DFT results

Calculations on Sr$_{2}$Pd$_{4}$AgSb$_{3}$ (space group P-4m2, #115) with DFT (r2SCAN) yield a ρλ product along the least favorable axis of 27.0 ×10⁻¹⁶ Ω m².
With DFT (r2SCAN), we obtain for Ti$_{6}$CuGa$_{2}$ (space group P-62m, #189) a ρλ product along the least favorable axis of 53.8 ×10⁻¹⁶ Ω m².
Calculations on CuInSn$_{2}$Se$_{5}$ (space group Cmc2$_{1}$, #36) with r2SCAN+rVV10 yield a ρλ product along the least favorable axis of 444 ×10⁻¹⁶ Ω m².
With DFT (r2SCAN), we obtain for MgAg$_{2}$Ga$_{6}$ (space group P2$_{1}$/c, #14) a ρλ product along the least favorable axis of 19.4 ×10⁻¹⁶ Ω m².
With r2SCAN+rVV10, we obtain for BaCu$_{2}$Sb$_{3}$ (space group I4/mmm, #139) a ρλ product along the least favorable axis of 299 ×10⁻¹⁶ Ω m².
With DFT (r2SCAN), we obtain for MnZn6Ga (space group Amm2) a ρλ product along the least favorable axis of 17.7 ×10⁻¹⁶ Ω m².
With DFT (r2SCAN), we obtain for Pd$_{6}$Si$_{2}$B (space group P-62m, #189) a ρλ product along the least favorable axis of 13.8 ×10⁻¹⁶ Ω m².
Calculations on Sc$_{3}$Pt$_{4}$Sn$_{4}$ (space group Immm, #71) with DFT (r2SCAN) yield a ρλ product along the least favorable axis of 49.2 ×10⁻¹⁶ Ω m².
Calculations on Ca$_{3}$Mg$_{3}$Zn$_{8}$ (space group Immm, #71) with DFT (r2SCAN) yield a ρλ product along the least favorable axis of 20.5 ×10⁻¹⁶ Ω m².
With DFT (r2SCAN), we obtain for YAl$_{2}$ (space group P6$_{3}$/mmc, #194) a ρλ product along the least favorable axis of 17.0 ×10⁻¹⁶ Ω m².
Calculations on Ba$_{2}$LaAl$_{2}$As$_{4}$ (space group C2/m, #12) with r2SCAN+rVV10 yield a ρλ product along the least favorable axis of 85.5 ×10⁻¹⁶ Ω m².
With DFT (r2SCAN), we obtain for LaCo2B6 (space group Immm) a ρλ product along the least favorable axis of 56.5 ×10⁻¹⁶ Ω m².
Calculations on RhPt$_{2}$B (space group Cm, #8) with DFT (r2SCAN) yield a ρλ product along the least favorable axis of 15.0 ×10⁻¹⁶ Ω m².
With DFT (r2SCAN), we obtain for La8Ru2Ir3 (space group C2/m) a ρλ product along the least favorable axis of 45.2 ×10⁻¹⁶ Ω m².
With DFT (r2SCAN), we obtain for LaSc$_{2}$Ag (space group P4/mmm, #123) a ρλ product along the least favorable axis of 45.4 ×10⁻¹⁶ Ω m².
With DFT (r2SCAN), we obtain for Hf3MoZn2 (space group Cmmm) a ρλ product along the least favorable axis of 25.4 ×10⁻¹⁶ Ω m².